Calculated properties

MoGaScO6 (space group P4_2nm, No. 102) by HSE -> ε_inf 5.14, refractive index n 2.27, birefringence δ 0.079, sub-gap reflectivity R 0.150, electronic contribution to the polarizability 13.7 Å³ per formula unit
WAlInO6 (space group P-31c, No. 163), -2.4% equibiaxial strain in (11-20) by r²SCAN -> calculated VBM–CBM gap 3.04 eV
ZnYAsO (space group P4/nmm, No. 129), (001) face, terminated by half a plane of Zn over As by r²SCAN -> calculated band gap energy at the crystal face 0.00 eV
WTi2 (space group P-3m1, No. 164) by r²SCAN -> average atomic basin volume of titanium from Bader analysis 11.6 Å3, average atomic basin volume of tungsten from Bader analysis 25.7 Å3